First-principles data

orthorhombic CaAu2 (space group Imma) | r2SCAN | bulk elastic modulus 76 GPa
rhombohedral CdCN2 (01-12) grown on cubic BaSnO3 (110) | r²SCAN+rVV10 | work of separation 0.964 J m-2 | smallest cross-interface atomic separation 2.20 angstrom | interface dipole Δ 0.00187 eV
tetragonal Co2Pt2PdNi (space group P4mm), (001)-plane biaxial strain: +0.75% | EAM (force field) | volume per atom 12.9 Å3/atom
monoclinic SnPtS2Se2 (space group C2/m), uniaxially strained by +1.6% along [001] | PBE0 | theoretical smallest direct gap 2.255 eV
rhombohedral BiCd2PaO6 (space group R3) | r2SCAN | conduction-band effective mass 9.30 m₀
Sr2ZnSi2O7 (space group P-421m), Sb substituting for Zn, 1 in 4 | HSE03 | theoretical ε(lowest unoccupied) − ε(highest occupied) 1.697 eV | total spin magnetic moment of the cell 1 Bohr magnetons | maximum site-projected spin moment 0.197 Bohr magnetons
W2CoAl3 (space group R-3m) | HSE06 (remark: doubtful: it includes the strain energy of another functional's geometry) | ΔH_f -0.17 eV atom⁻¹
La6Sb3AsSe2 (space group C2/m) | r²SCAN+rVV10 | elastic stiffness C46 -10.6 GPa
T′-La2CuO4 | r2SCAN (remark: The state that began with all its spins parallel has lost its moments, and lies 41 meV per spin above this order in r2SCAN, which is far less than parallel spins do in the model. So its spins don't follow the model, and none of these values can be relied on) | mean-field ordering temperature 309 K | paramagnetic Curie–Weiss temperature -331 K | spin-wave bandwidth 484 meV | maximum spin wave speed c_max 120 km/s
monoclinic SbTe2Se6 (space group C2/m) | r²SCAN+rVV10 (remark: with spin-orbit coupling) | E_compound − E_competing phases 42 meV/atom
tetragonal LaCoSn2 (space group P4/nmm) | r²SCAN+rVV10 | magnetic moment per atom 0.00 μB/atom
rhombohedral K2PbGeBr6 (space group R3), pressurized to 6 GPa | HSE06 | lowest zone-center optical phonon frequency (negative if imaginary) 33.22 cm-1
orthorhombic SrCa2Ga4 (space group Immm) | PET-OMAD-S (machine-learned potential) | lowest zone-center optical phonon frequency (negative if imaginary) 68.08 cm-1
CaZn2In (space group P4/mmm) | HSE06 | elastic constant C33 64.33 GPa | elastic constant C44 32.37 GPa | ν_H 0.236 | longitudinal wave velocity of the polycrystalline aggregate 3.791 km/s | polycrystalline transverse sound velocity 2.229 km/s | Debye temperature derived from elastic moduli 261.2 K
hexagonal TiS2 (space group P63/mmc) | r²SCAN+rVV10 (remark: has imaginary modes; without LO-TO splitting) | highest optical phonon frequency at Γ 404 cm-1
triclinic ZrTi2Ni6 (space group P-1) | r2SCAN | reflectance dip wavelength 740 nm | reflectance at the dip minimum 46 %
amorphous (SiO2)0.575(CaO)0.183(MgO)0.099(Na2O)0.11(Li2O)0.033 | r²SCAN+rVV10 (remark: a learned potential made the glass) | Cahill minimum lattice thermal conductivity at 300 K 1.0 W/mK | high-temperature limit of the Cahill-Pohl minimum thermal conductivity 1.2 W/mK | longitudinal wave velocity 5.58 km/s | transverse elastic wave velocity 3.17 km/s
tetragonal Y2CoAl (space group P4/mmm) | r2SCAN | plasma energy ħω_p 3.33 eV | v_F,rms 5.02 ×10⁵ m/s | product of resistivity and mean free path 23.0 ×10⁻¹⁶ Ω m² | min. plasma freq. 1.50 eV | ω_p,max 3.94 eV | ρ × λ (best axis) 16.6 ×10⁻¹⁶ Ω m²
monoclinic C12H12Cl6Cu2Zr (space group P21/m) | r²SCAN+rVV10 | m_e* (DOS) 11 m₀ | effective density of states in the conduction band at 300 K 8.8e+20 cm⁻³ | energy separation between the two lowest conduction bands 0.00 eV | hole mass 6.8 m₀ | hole DOS effective mass 8.3 m₀ | N_V (300 K) 6e+20 cm⁻³
tetragonal Ba2CuWO6 (space group I4/mmm) | r2SCAN | Cu quadrupolar coupling magnitude 85.3 MHz | max. NQR freq. (Cu) 42.7 MHz | zz component of the W electric-field-gradient tensor in its principal axis system -16.7 ×10²¹ V/m² | quadrupole asymmetry parameter for tungsten 0.02
monoclinic ZnSiAsP (space group Cc) | r²SCAN with spin–orbit coupling | undoped Seebeck coefficient along the best-conducting direction at 900 K -18 μV K⁻¹ | intrinsic Seebeck coefficient along the second most conductive axis at 900 K -160 μV K⁻¹ | Seebeck coefficient S of the undoped material at 900 K along the principal axis of lowest conductivity -126 μV K⁻¹
Zr4GeSi3 (space group Pm) | r2SCAN | imaginary part of the interband dielectric function at 3 eV 14 | imaginary part of the interband dielectric function at 5 eV 11
trigonal RbKPb2Sb2 (space group P3m1) | r²SCAN+rVV10 | average Bader charge of Rb 0.73 e | average Bader charge of K 0.76 e | average Bader charge of Pb -0.01 e | average Bader charge of Sb -0.73 e
orthorhombic CaMg2Se2S (space group Imm2) | LDA (remark: doubtful: it includes the strain energy of another functional's geometry) | energy of mixing ΔE_mix (reference states: CaMg2S3 and CaMg2Se3, both in space group Immm) 9.098 meV/atom